Simulation summary

zircon-type HfSiO4, pair made of a hydrogen interstitial and an oxygen vacancy by hybrid DFT (HSE06) (remark: some electrons of v_O(-3) may be the host's own) → binding energy of the complex for Fermi energy at the conduction band edge (energy released on pairing) 0.05 eV
alpha-Al2O3, pair made of an oxygen self-interstitial and an oxygen self-interstitial by hybrid DFT (HSE06) (remark: O_i–O_i(-4) may not be converged) → binding energy of the complex for O_i[2-] + O_i[2-] ⇌ (O_i-O_i)[4-] (energy released on pairing) 0.08 eV
wurtzite AlN, pair made of an aluminum vacancy and a beryllium-on-aluminum substitution by hybrid DFT (HSE06) (remark: Be_Al–v_Al(+2) can rearrange into a lower defect; the host may rearrange around Be_Al–v_Al(+2); Be_Al–v_Al can rearrange into a lower defect; v_Al can rearrange into a lower defect) → binding energy of the complex for Be_Al[0] + V_Al[+] + h⁺ ⇌ (Be_Al-V_Al)[2+] (energy released on pairing) 2.01 eV
baddeleyite (ZrO2), pair made of an oxygen self-interstitial and a tantalum-on-zirconium substitution by hybrid DFT (HSE06) → binding energy of the complex for Fermi level at the host's own trapped hole's level (energy released on pairing) -1.00 eV, binding energy of the complex for Fermi energy at mid-gap (energy released on pairing) 0.43 eV, binding energy of the complex for neutral pair from neutral constituents (energy released on pairing) 1.88 eV
β-Ga2O3 in C2/m, monoclinic, pair made of a silicon-on-gallium substitution and a hafnium-on-gallium substitution by hybrid DFT (HSE06) → binding energy of the complex for Hf_Ga[+] + Si_Ga[+] ⇌ (Hf_Ga-Si_Ga)[2+] (energy released on pairing) -0.23 eV
wurtzite GaN in P63mc, hexagonal, pair made of a scandium-on-gallium substitution and a scandium-on-gallium substitution by DFT (r2SCAN) → binding energy of the complex for Sc_Ga[0] + Sc_Ga[0] ⇌ (Sc_Ga-Sc_Ga)[0] (energy released on pairing) 0.02 eV
rutile SnO2 in P42/mnm, Nb on Sn's site next to a vacancy of Sn by DFT (r2SCAN) (remark: Nb_Sn–v_Sn(+1) can rearrange into a lower defect; the host may rearrange around Nb_Sn–v_Sn(+1); Nb_Sn–v_Sn can rearrange into a lower defect; v_Sn(0) can rearrange into a lower defect; the host may rearrange around v_Sn(0); v_Sn can rearrange into a lower defect) → binding energy of the complex for Nb_Sn[+] + V_Sn[0] ⇌ (Nb_Sn-V_Sn)[+] (energy released on pairing) 1.40 eV
tungstenite (WS2) in P63/mmc, hexagonal, pair made of an oxygen-on-sulfur substitution and an oxygen-on-sulfur substitution by hybrid DFT (HSE06) → binding energy of the complex for Fermi energy at the valence band edge (energy released on pairing) 0.22 eV, binding energy of the complex for Fermi energy at mid-gap (energy released on pairing) 0.22 eV, binding energy of the complex for Fermi energy at the conduction band edge (energy released on pairing) 0.22 eV, binding energy of the complex for neutral pair from neutral constituents (energy released on pairing) 0.22 eV
bixbyite In2O3, oxygen–indium divacancy by PBE0 (remark: the host may rearrange around v_In–v_O(+2)) → binding energy of the complex for V_In[0] + V_O[2+] ⇌ (V_In-V_O)[2+] (energy released on pairing) 1.34 eV
zircon-type ZrSiO4, pair made of a hydrogen interstitial and a fluorine-on-oxygen substitution by PBE0 (remark: the host may rearrange around F_O(-1)) → binding energy of the complex for F_O[-] + H_i[-] ⇌ (F_O-H_i)[2-] (energy released on pairing) -0.06 eV
HfZrO4 in Pc, Sc on Hf's site next to a vacancy of O, an ordered alloy by hybrid DFT (HSE06) (remark: the host may rearrange around Sc_Hf(+1)) → binding energy of the complex for Fermi level at the host's own trapped hole's level (energy released on pairing) 0.32 eV
alpha-quartz SiO2, pair made of a zirconium-on-silicon substitution and a nitrogen-on-oxygen substitution by DFT (r2SCAN) → binding energy of the complex for N_O[+] + Zr_Si[0] ⇌ (N_O-Zr_Si)[+] (energy released on pairing) -0.07 eV, binding energy of the complex for N_O[0] + Zr_Si[0] ⇌ (N_O-Zr_Si)[0] (energy released on pairing) -0.33 eV, binding energy of the complex for N_O[-] + Zr_Si[0] ⇌ (N_O-Zr_Si)[-] (energy released on pairing) -0.15 eV
cubic Y2O3 in Ia-3, cubic, pair made of a hafnium-on-yttrium substitution and a hafnium-on-yttrium substitution by hybrid DFT (HSE06) → binding energy of the complex for Fermi level at the host's own trapped hole's level (energy released on pairing) -0.31 eV, binding energy of the complex for Fermi energy at mid-gap (energy released on pairing) -0.31 eV, binding energy of the complex for Fermi energy at the conduction band edge (energy released on pairing) 0.06 eV, binding energy of the complex for neutral pair from neutral constituents (energy released on pairing) 0.14 eV
Si2N2O in Cmc21, F on O's site next to a vacancy of Si by PBE0 (remark: v_Si(-3) may not be converged; v_Si can rearrange into a lower defect) → binding energy of the complex for F_O[+] + V_Si[3-] ⇌ (F_O-V_Si)[2-] (energy released on pairing) 4.76 eV
monoclinic HfO2 in P21/c, monoclinic, pair made of an yttrium-on-hafnium substitution and a silicon-on-hafnium substitution by hybrid DFT (HSE06) (remark: the host may rearrange around Y_Hf(+1)) → binding energy of the complex for Si_Hf[+] + Y_Hf[+] ⇌ (Si_Hf-Y_Hf)[2+] (energy released on pairing) 0.56 eV
Cu2O in Pn-3m, Cl on O's site next to Mg on Cu's site by hybrid DFT (HSE06) (remark: Cl_O–Mg_Cu(0) can rearrange into a lower defect; Cl_O–Mg_Cu can rearrange into a lower defect) → binding energy of the complex for Fermi energy at mid-gap (energy released on pairing) 0.40 eV, binding energy of the complex for neutral pair from neutral constituents (energy released on pairing) 1.33 eV
zinc-blende GaAs in F-43m, N on As's site next to interstitial H by DFT (r2SCAN) → binding energy of the complex for N_As[0] + H_i[+] ⇌ (N_As-H_i)[+] (energy released on pairing) 1.25 eV
4H-SiC in P63mc, hexagonal, pair made of a magnesium-on-silicon substitution and a beryllium-on-silicon substitution by hybrid DFT (HSE06) (remark: Be_Si–Mg_Si(-4) may not be converged) → binding energy of the complex for Fermi energy at the conduction band edge (energy released on pairing) -1.85 eV
anatase (TiO2), pair made of a magnesium-on-titanium substitution and a fluorine-on-oxygen substitution by DFT (r2SCAN) (remark: the host may rearrange around F_O–Mg_Ti(+1)) → binding energy of the complex for F_O[+] + Mg_Ti[0] ⇌ (F_O-Mg_Ti)[+] (energy released on pairing) 0.41 eV
rutile GeO2, pair made of a hydrogen interstitial and a gallium-on-germanium substitution by PBE0 → binding energy of the complex for Ga_Ge[-] + H_i[+] ⇌ (Ga_Ge-H_i)[0] (energy released on pairing) 0.60 eV
cubic BAs, pair made of a hydrogen interstitial and a silicon-on-arsenic substitution by hybrid DFT (HSE06) → binding energy of the complex for Fermi energy at the valence band edge (energy released on pairing) 1.67 eV, binding energy of the complex for Fermi energy at mid-gap (energy released on pairing) 1.39 eV, binding energy of the complex for Fermi energy at the conduction band edge (energy released on pairing) -0.34 eV, binding energy of the complex for neutral pair from neutral constituents (energy released on pairing) 2.30 eV
CuAu-I ordered InGaAs2, pair made of an indium vacancy and a silicon-on-gallium substitution, ordered alloy structure by hybrid DFT (HSE06) (remark: Si_Ga–v_In can rearrange into a lower defect; v_In can rearrange into a lower defect) → binding energy of the complex for Si_Ga[+] + V_In[-] ⇌ (Si_Ga-V_In)[0] (energy released on pairing) 0.43 eV
CaF2 in Fm-3m, cubic, pair made of a hydrogen interstitial and a calcium vacancy by PBE0 (remark: v_Ca–H_i(-3) may not be converged) → binding energy of the complex for V_Ca[2-] + H_i[-] ⇌ (V_Ca-H_i)[3-] (energy released on pairing) -0.77 eV
InGaZnO4 in P2/m, monoclinic, pair made of a tungsten-on-indium substitution and a hafnium-on-indium substitution, ordered alloy structure by hybrid DFT (HSE06) → binding energy of the complex for Hf_In[+] + W_In[2+] ⇌ (Hf_In-W_In)[3+] (energy released on pairing) -0.37 eV, binding energy of the complex for Hf_In[+] + W_In[+] ⇌ (Hf_In-W_In)[2+] (energy released on pairing) -0.15 eV